- Cu3NbS4 [I-42m]: DFT (r2SCAN) magnetic moment per formula unit 0.00 μB
- NaIr₂Si₂ [I4/mmm]: DFT-PBEsol magnetic moment per formula unit 0.00 μB
- thallium manganese fluoride [Pm-3m]: B3PW91 magnetic moment per formula unit 0.00 μB
- RbOsF6 [R-3]: hybrid DFT (HSE06) (remark: other calculations of this phase find no net moment) magnetic moment per formula unit 3.00 μB
- AgRh₂Ir₃Sb₄Se₈ [P-3]: r2SCAN+rVV10 magnetic moment per formula unit 0.00 μB
- Gd₃ScO₆ [Ia-3]: DFT (r2SCAN) magnetic moment per formula unit 0.00 μB
- LaMn4C4 [Cm]: DFT (r2SCAN) magnetic moment per formula unit 6.0 μB
- Na2ThF6 [P-62m]: hybrid DFT (HSE06) magnetic moment per formula unit 0.00 μB
- Li6PtTe2 [Fm-3m]: DFT-PBE magnetic moment per formula unit 0.00 μB
- mercury(I) oxide [P3₁21]: r2SCAN+rVV10 magnetic moment per formula unit 0.00 μB
- BaPbSe2 [R-3m]: r2SCANh magnetic moment per formula unit 0.00 μB
- Ti₃Fe₃CN₅ [P3m1]: HSE12s (remark: another spin order may be lower) magnetic moment per formula unit 6.71 μB